DFT results

r2SCAN meta-GGA run on Hf6Y5La2N15 (#12) finished: ρ_calc = 8.62 g/cm3, energy relative to the most stable decomposition products = 49 meV per atom, cohesive energy (E_coh) = 6.81 eV/atom, DOS at the Fermi level = 0.08 per eV per atom
r2SCAN meta-GGA run on Cu6BaP2 (#123) finished: ρ_calc = 6.69 g/cm3, energy relative to the most stable decomposition products = 2 meV per atom, cohesive energy (E_coh) = 3.95 eV/atom, DOS at the Fermi level = 0.29 per eV per atom
r2SCAN meta-GGA run on Sn7Si5C2 (R3m) finished: ρ_calc = 5.074 g/cm3, mean NN distance = 2.378 angstrom, lattice constant a = 3.545 angstrom, lattice parameter c = 89.82 angstrom, average first-shell bond length around the Sn site = 3.063 angstrom
r2SCAN meta-GGA run on As2O5 (P212121) finished: ρ_calc = 4.45 g/cm3, energy relative to the most stable decomposition products = -144 meV per atom, cohesive energy (E_coh) = 4.06 eV/atom; vs experiment: cohesive energy = 4.32 eV per atom; As2O5 (phase not stated): density = 4.32 g/cm³ (amorphous powder)
r2SCAN meta-GGA run on InScO3 (#148) finished: ρ_calc = 5.65 g/cm3, energy relative to the most stable decomposition products = 37 meV per atom, cohesive energy (E_coh) = 5.81 eV/atom
r2SCAN meta-GGA run on MnNa6O4 (#186) finished: ρ_calc = 2.89 g/cm3, energy relative to the most stable decomposition products = 34 meV per atom, cohesive energy (E_coh) = 3.39 eV/atom
r2SCAN+rVV10 run on GaN5O14 (#82) finished: ρ_calc = 2.51 g/cm3
r2SCAN meta-GGA run on PdLaO3 (#167) finished: ρ_calc = 7.58 g/cm3
r2SCAN meta-GGA run on In2RuY6 (#25) finished: ρ_calc = 5.72 g/cm3
r2SCAN meta-GGA run on Ru2CaSe5 (#31), no spin finished: ρ_calc = 6.53 g/cm3, cohesive energy (E_coh) = 4.31 eV/atom
r2SCAN+U run on Mn2Fe3TiP6O24 (#1) finished: ρ_calc = 3.40 g/cm3
r2SCAN meta-GGA run on Ta6Yb2C7 (#164) finished: ρ_calc = 13.19 g/cm3, energy relative to the most stable decomposition products = 48 meV per atom, cohesive energy (E_coh) = 7.62 eV/atom, DOS at the Fermi level = 0.42 per eV per atom
r2SCAN meta-GGA run on 6H-TcBaO3 (#194) finished: ρ_calc = 6.94 g/cm3, energy relative to the most stable decomposition products = -73 meV per atom, cohesive energy (E_coh) = 5.78 eV/atom
r2SCAN+rVV10 run on amorphous Ge35S65 (remark: a learned potential made the glass) finished: volumetric mass density = 2.768 g/cm3, tensile modulus = 18.637 GPa, mean coordination number (MCN) = 2.667, bond length averaged over all bonds = 2.239 angstrom, formation energy E_f = -0.278 eV/atom
r2SCAN meta-GGA run on Be7MgS5Se3 (#156) finished: ρ_calc = 3.064 g/cm3, mean NN distance = 2.154 angstrom, lattice constant a = 3.582 angstrom, lattice parameter c = 23.64 angstrom, Mg-site bond length averaged over the 4 nearest neighbours = 2.362 angstrom
r2SCAN meta-GGA run on L10 NiPt (P4/mmm) finished: ρ_calc = 16.06 g/cm3, energy relative to the most stable decomposition products = -14 meV per atom, cohesive energy (E_coh) = 5.30 eV/atom, DOS at the Fermi level = 1.01 per eV per atom